[MACE-MPA-0+D3(BJ) (machine-learned potential)] Ga4S4TeSe (Imm2) (remark: without LO-TO splitting): highest optical phonon frequency at Γ = 374 cm⁻¹
[MACE-MPA-0 (machine-learned potential)] YAuSn (P6_3mc) (remark: without LO-TO splitting): highest optical phonon frequency at Γ = 168 cm⁻¹
[BEEF-vdW] CaMo2O4 (I4_1/amd) (remark: without LO-TO splitting): highest optical phonon frequency at Γ = 571 cm⁻¹
[r²SCAN] Ca2Y2AgAuTe6 (Amm2), -2% biaxial strain in the (001) plane (remark: without LO-TO splitting): highest optical phonon frequency at Γ = 181 cm⁻¹
[PET-OMAD-S (machine-learned potential)] ordered Hg0.5Zn0.5SnP2 (I-4) (remark: without LO-TO splitting): highest optical phonon frequency at Γ = 344 cm⁻¹
[HSE06] C15 TaCo2 (remark: doubtful; without LO-TO splitting): highest optical phonon frequency at Γ = 332 cm⁻¹
[HSE06] ScTiRh (P-62m) (remark: without LO-TO splitting): highest optical phonon frequency at Γ = 312 cm⁻¹
[PBEsol] LuMoO4F (P-1) (remark: without LO-TO splitting): highest optical phonon frequency at Γ = 964 cm⁻¹
[HSE06] TaWMo4 (Cmmm), -1% biaxial strain parallel to (010) (remark: without LO-TO splitting): highest optical phonon frequency at Γ = 298 cm⁻¹
[PBEsol] Al4NP3 (P3m1) (remark: without LO-TO splitting): highest optical phonon frequency at Γ = 691 cm⁻¹
[PET-MAD-S 1.6 (machine-learned potential)] In5N2P2As (R3m) (remark: without LO-TO splitting): highest optical phonon frequency at Γ = 540 cm⁻¹
[r2SCAN+rVV10] Ba3OSe2 (C2/c) (remark: without LO-TO splitting): highest optical phonon frequency at Γ = 386 cm⁻¹
[r²SCAN] K2Zn3O4 (C2/c) (remark: without LO-TO splitting): highest optical phonon frequency at Γ = 640 cm⁻¹
[MACE-MPA-0 (machine-learned potential)] Ag5Zn (Pmmm) (remark: without LO-TO splitting): highest optical phonon frequency at Γ = 148 cm⁻¹
[HSE06] SrTiPd2Al (I-4m2) (remark: without LO-TO splitting): highest optical phonon frequency at Γ = 287 cm⁻¹
[r²SCAN] NdP3O9·3H2O (P-6) (remark: without LO-TO splitting): highest optical phonon frequency at Γ = 3734 cm⁻¹
[rVV10] ordered Hf0.25Zr0.75Se1.5Te0.5 (P3m1), +1.5% biaxial strain parallel to (0001) (remark: without LO-TO splitting): highest optical phonon frequency at Γ = 232 cm⁻¹
[r²SCAN] ZnP2S6 (C2/c) (remark: without LO-TO splitting): highest optical phonon frequency at Γ = 643 cm⁻¹
[r2SCAN+rVV10] Pb2Y3SbTe8 (C2/m) (remark: without LO-TO splitting): highest optical phonon frequency at Γ = 175 cm⁻¹
[PET-MAD-S 1.6+D3(BJ) (machine-learned potential)] Cr2S3Se (P3m1), at 4 GPa (remark: without LO-TO splitting): highest optical phonon frequency at Γ = 527 cm⁻¹
[r2SCAN+U] Mg2CoTa2O8 (C2/c) (remark: without LO-TO splitting): highest optical phonon frequency at Γ = 863 cm⁻¹
[PET-MAD-S 1.6+D3(BJ) (machine-learned potential)] TeAsCl (P6_3mc), +1.2% strain applied along the [1-100] axis (remark: without LO-TO splitting): highest optical phonon frequency at Γ = 270 cm⁻¹
[N12] ordered MgP0.5Sb1.5 (Cmc2_1) (remark: without LO-TO splitting): highest optical phonon frequency at Γ = 332 cm⁻¹
[r²SCAN] V8Ir (I4/mmm) (remark: without LO-TO splitting): highest optical phonon frequency at Γ = 345 cm⁻¹